PBE+D3(BJ) predicts that ordered WS1.5Te0.5 (space group Pmc21) has a volume of the conventional unit cell (12 atoms) of 230.9 Å³ and a volume per atom of 19.24 Å³. r2SCAN meta-GGA gives YGeNO2 (space group Imma) a cell volume V of 215.3 Å³ and a number of atoms in the cell of 20. r2SCAN+D3(BJ) predicts that TiCl4 (space group C2/c) has a cell volume V (20 atoms) of 486.7 Å³. BEEF-vdW gives WNi3 (space group P4/mmm) a volume of the unit cell of 49.37 Å³, a number of formula units Z of 1 and a volume per atom of 12.34 Å³. PET-OMAD-S (machine-learned potential) predicts that Sr4Ag4TeS3Br4 (space group I4mm) has a volume of the conventional unit cell (32 atoms) of 787.4 Å³. HSE06 hybrid DFT gives SrNiSnSi (space group Pm) a unit-cell volume of 169.7 Å³ and a number of atoms in the cell of 8. DFT (PBE) predicts that ordered Hf0.25Zr0.25Ti0.5O2 (space group I-4m2) has a conventional cell volume (24 atoms) of 298.7 Å³. r2SCAN meta-GGA gives La6CoIrAu2 (space group P21/c) a unit cell volume (Z = 2) of 599.2 Å³. r2SCAN+D3(BJ)-ATM gives Ga5N2As3 (space group R3m) a unit cell volume (hexagonal axes, Z = 3) of 532.4 Å³ and a volume per atom of 17.75 Å³. HSE06 hybrid DFT gives VMnZn (space group I4mm) a volume of the unit cell (6 atoms) of 75.13 Å³. DFT (PBEsol) gives Hf5ZrMnCd5 (space group Imm2) a unit-cell volume of 471.7 Å³ and a number of atoms in the cell of 24. SevenNet-l3i5 (machine-learned potential) predicts that HfSi3C2Ge2 (space group Pm) has a volume of the conventional unit cell (8 atoms) of 131.0 Å³ and a volume per atom of 16.37 Å³. r2SCAN+SOC gives MgHf2Pt4Zn (space group R-3m) a volume of the conventional unit cell (hexagonal axes) of 398.1 Å³ and a number of formula units Z of 3. r2SCAN meta-GGA gives LiZrRhGe (space group F-43m) a unit cell volume (Z = 4) of 242.0 Å³ and a volume per atom of 15.13 Å³. PET-OMat-S (machine-learned potential) predicts that Zn2SeTe (space group R3m) has a volume of the conventional unit cell (hexagonal axes) of 319.1 Å³ and a number of formula units Z of 3. MACE-MPA-0 (machine-learned potential) gives wolframite InTaO4 a cell volume V of 150.5 Å³ and a number of formula units Z of 2. PBE0 gives B2 YCu a unit cell volume of 42.48 Å³, a number of atoms in the cell of 2 and a volume per atom of 21.24 Å³. DFT (PBE) predicts that Sb (space group P4/mmm) has a unit cell volume of 30.07 Å³, a number of atoms in the cell of 1 and a volume per atom of 30.07 Å³. PET-OMat-S (machine-learned potential) gives KAlH2 (space group Cmcm) a conventional cell volume (16 atoms) of 316.4 Å³ and a volume per atom of 19.78 Å³. r2SCAN meta-GGA predicts that MgNi5P2 (space group Immm) has a volume of the conventional unit cell of 193.1 Å³ and a number of formula units Z of 2. PBE+D3(BJ) gives HfNbS4 (space group P2/m) a unit cell volume (6 atoms) of 118.1 Å³ and a volume per atom of 19.69 Å³. r2SCAN meta-GGA gives MgZnPbSnTe4 (space group P2/m) a unit cell volume (8 atoms) of 233.5 Å³. EAM (force field) gives hcp Fe (space group P63/mmc) a unit-cell volume of 23.89 Å³ and a number of atoms in the cell of 2. r2SCAN meta-GGA gives Ag2CdZn3Ga2S8 (space group P1) a unit cell volume of 339.4 Å³, a number of formula units Z of 1 and a volume per atom of 21.22 Å³. HISS predicts that Zr4C2SbP (space group P-6m2) has a unit cell volume (Z = 1) of 132.7 Å³. r2SCAN meta-GGA gives Ca2NCl (space group R-3m) a cell volume V (hexagonal axes) of 227.2 Å³ and a number of atoms in the cell of 12. PET-MAD-S 1.6 (machine-learned potential) gives RbKZnO2 (space group I4mm) a volume of the unit cell of 213.9 Å³ and a number of atoms in the cell of 10. r2SCAN meta-GGA gives LaPdAgAu (space group R3m) a conventional cell volume (hexagonal axes, Z = 3) of 267.6 Å³. r2SCAN meta-GGA predicts that Sc3B5C (space group P-62m) has a unit cell volume (9 atoms) of 86.85 Å³. SevenNet-0 (machine-learned potential) predicts that TiNbCu4 (space group F-43m) has a unit cell volume (Z = 4) of 321.5 Å³ and a volume per atom of 13.40 Å³. vdW-DF predicts that ordered In1.5Ga1.5N2Sb (space group Cm) has a unit-cell volume of 485.1 Å³ and a number of atoms in the cell of 24. DFT (PBEsol) predicts that SnWS5 (space group C2) has a volume of the unit cell of 908.0 Å³ and a number of atoms in the cell of 28.